DFT results

## Mg₅PdIn₂Ga₂ (P4/mbm)
DFT-r2SCAN results
E_above_hull: 77 meV atom⁻¹
cohesive energy: 2.53 eV atom⁻¹
DOS at EF: 0.33 per eV per atom
unrenormalized Sommerfeld coefficient γ0: 7.7 mJ/(mol K²)
density ρ: 4.79 g/cm^3

## NbNiPd (Cmcm)
DFT-r2SCAN results
E_above_hull: 15 meV atom⁻¹
cohesive energy: 5.40 eV atom⁻¹
DOS at EF: 0.55 per eV per atom
unrenormalized Sommerfeld coefficient γ0: 3.90 mJ/(mol K²)
density ρ: 10.09 g/cm^3

## YCoGa₃Ge (I4mm)
DFT-r2SCAN results
E_above_hull: 15 meV atom⁻¹
cohesive energy: 4.02 eV atom⁻¹
DOS at EF: 0.25 per eV per atom
unrenormalized Sommerfeld coefficient γ0: 3.54 mJ/(mol K²)
density ρ: 6.90 g/cm^3

## Y₃ScTe₄ (Cmmm)
r2SCAN+rVV10 results
E_above_hull: 54 meV atom⁻¹
cohesive energy: 4.88 eV atom⁻¹
DOS at EF: 0.66 per eV per atom
unrenormalized Sommerfeld coefficient γ0: 12.40 mJ/(mol K²)
density ρ: 6.09 g/cm^3
formation energy E_f calculated with spin–orbit coupling (SOC): -1.461 eV atom⁻¹

## HfTi₃In₃ (P6₃/m)
DFT-r2SCAN results
E_above_hull: 90 meV atom⁻¹
cohesive energy: 4.10 eV atom⁻¹
DOS at EF: 0.40 per eV per atom
unrenormalized Sommerfeld coefficient γ0: 6.58 mJ/(mol K²)
density ρ: 7.98 g/cm^3
formation energy E_f calculated with spin–orbit coupling (SOC): -0.162 eV atom⁻¹

## Sc₄Cu₃Ag (Pmmm)
DFT-r2SCAN results
E_above_hull: 14 meV atom⁻¹
cohesive energy: 4.09 eV atom⁻¹
DOS at EF: 0.64 per eV per atom
unrenormalized Sommerfeld coefficient γ0: 12.16 mJ/(mol K²)
density ρ: 5.60 g/cm^3

## Ce₃PrPm₂N₆ (C2/m)
DFT-r2SCAN results
E_above_hull: 0.0 meV atom⁻¹
DOS at EF: 0.52 per eV per atom
unrenormalized Sommerfeld coefficient γ0: 14.6 mJ/(mol K²)
density ρ: 7.82 g/cm^3
net moment μ_net not counting the 4f electrons of Pr and Pm: 0.00 μB per formula unit

## RbCdFe₂Br₈ (C2/m)
r2SCAN+U+rVV10 results
E_above_hull: 94 meV atom⁻¹
DOS at EF: 0.47 per eV per atom
unrenormalized Sommerfeld coefficient γ0: 13.3 mJ/(mol K²)
density ρ: 4.02 g/cm^3

## AgAu₃ (I4/mmm)
DFT-r2SCAN results
E_above_hull: 0.0 meV atom⁻¹
cohesive energy: 3.34 eV atom⁻¹
DOS at EF: 0.26 per eV per atom
unrenormalized Sommerfeld coefficient γ0: 2.44 mJ/(mol K²)
density ρ: 16.62 g/cm^3
formation energy E_f calculated with spin–orbit coupling (SOC): -0.054 eV atom⁻¹

## Ca8MgRh2 (C2/m)
DFT-r2SCAN results
E_above_hull: 48 meV atom⁻¹
cohesive energy: 2.86 eV atom⁻¹
DOS at EF: 0.65 per eV per atom
unrenormalized Sommerfeld coefficient γ0: 16.9 mJ/(mol K²)
density ρ: 2.63 g/cm^3

## Ba₂NiPdO₅ (Cmc2₁)
r2SCAN+U results
E_above_hull: 168 meV atom⁻¹
DOS at EF: 0.15 per eV per atom
unrenormalized Sommerfeld coefficient γ0: 3.15 mJ/(mol K²)
density ρ: 6.36 g/cm^3

## ordered BaGa₀.₂₅Al₀.₇₅ (Pmm2)
DFT-r2SCAN results
E_above_hull: 63 meV atom⁻¹
cohesive energy: 2.98 eV atom⁻¹
DOS at EF: 0.80 per eV per atom
unrenormalized Sommerfeld coefficient γ0: 3.76 mJ/(mol K²)
density ρ: 3.90 g/cm^3

## KAg₂MnCl₆ (P1)
r2SCAN+U+rVV10 results
E_above_hull: 45 meV atom⁻¹
DOS at EF: 0.19 per eV per atom
unrenormalized Sommerfeld coefficient γ0: 4.5 mJ/(mol K²)
density ρ: 3.56 g/cm^3

## Au2Sb (Cmcm)
DFT-r2SCAN results
E_above_hull: 46 meV atom⁻¹
cohesive energy: 3.11 eV atom⁻¹
DOS at EF: 0.39 per eV per atom
unrenormalized Sommerfeld coefficient γ0: 2.73 mJ/(mol K²)
density ρ: 12.96 g/cm^3
formation energy E_f calculated with spin–orbit coupling (SOC): 0.020 eV atom⁻¹

## LaNiSb (P6₃/mmc)
DFT-r2SCAN results
E_above_hull: 55 meV atom⁻¹
cohesive energy: 4.68 eV atom⁻¹
DOS at EF: 0.34 per eV per atom
unrenormalized Sommerfeld coefficient γ0: 2.37 mJ/(mol K²)
density ρ: 7.42 g/cm^3
formation energy E_f calculated with spin–orbit coupling (SOC): -0.969 eV atom⁻¹

## La₃Mg₂Au₃Al (Amm2)
DFT-r2SCAN results
E_above_hull: 6 meV atom⁻¹
cohesive energy: 3.97 eV atom⁻¹
DOS at EF: 0.69 per eV per atom
unrenormalized Sommerfeld coefficient γ0: 14.58 mJ/(mol K²)
density ρ: 8.09 g/cm^3
formation energy E_f calculated with spin–orbit coupling (SOC): -0.765 eV atom⁻¹

## Ti₂Pd₂Sn (R3̄m)
DFT-r2SCAN results
E_above_hull: 30 meV atom⁻¹
cohesive energy: 4.74 eV atom⁻¹
DOS at EF: 0.47 per eV per atom
unrenormalized Sommerfeld coefficient γ0: 5.55 mJ/(mol K²)
density ρ: 8.53 g/cm^3
formation energy E_f calculated with spin–orbit coupling (SOC): -0.571 eV atom⁻¹

## Ca₂LaRh₉ (R3̄m)
DFT-r2SCAN results
E_above_hull: 17 meV atom⁻¹
cohesive energy: 5.15 eV atom⁻¹
DOS at EF: 0.94 per eV per atom
unrenormalized Sommerfeld coefficient γ0: 26.6 mJ/(mol K²)
density ρ: 9.07 g/cm^3

## Nb₃RuPt₂ (Pmma)
DFT-r2SCAN results
E_above_hull: 79 meV atom⁻¹
cohesive energy: 6.66 eV atom⁻¹
DOS at EF: 0.74 per eV per atom
unrenormalized Sommerfeld coefficient γ0: 10.56 mJ/(mol K²)
density ρ: 13.19 g/cm^3
formation energy E_f calculated with spin–orbit coupling (SOC): -0.494 eV atom⁻¹

## TiNb5C4 (C2/m)
DFT-r2SCAN results
E_above_hull: 46 meV atom⁻¹
cohesive energy: 7.39 eV atom⁻¹
DOS at EF: 0.38 per eV per atom
unrenormalized Sommerfeld coefficient γ0: 9.0 mJ/(mol K²)
density ρ: 7.24 g/cm^3

## LaCoN₃ (Cmmm)
DFT-r2SCAN results
E_above_hull: 63 meV atom⁻¹
cohesive energy: 5.18 eV atom⁻¹
DOS at EF: 0.19 per eV per atom
unrenormalized Sommerfeld coefficient γ0: 2.25 mJ/(mol K²)
density ρ: 6.17 g/cm^3

## Cs₃Ca₄F₁₂ (Im3̄m)
DFT-r2SCAN results
E_above_hull: 80 meV atom⁻¹
cohesive energy: 4.65 eV atom⁻¹
DOS at EF: 0.87 per eV per atom
unrenormalized Sommerfeld coefficient γ0: 39.1 mJ/(mol K²)
density ρ: 3.54 g/cm^3

## YCoSi₃ (I4mm)
DFT-r2SCAN results
E_above_hull: 7 meV atom⁻¹
cohesive energy: 5.19 eV atom⁻¹
DOS at EF: 0.28 per eV per atom
unrenormalized Sommerfeld coefficient γ0: 3.30 mJ/(mol K²)
density ρ: 4.98 g/cm^3

## CoThBr (P3̄m1)
r2SCAN+rVV10 results
E_above_hull: 0.0 meV atom⁻¹
cohesive energy: 5.22 eV atom⁻¹
DOS at EF: 0.20 per eV per atom
unrenormalized Sommerfeld coefficient γ0: 1.44 mJ/(mol K²)
density ρ: 8.26 g/cm^3
formation energy E_f calculated with spin–orbit coupling (SOC): -0.949 eV atom⁻¹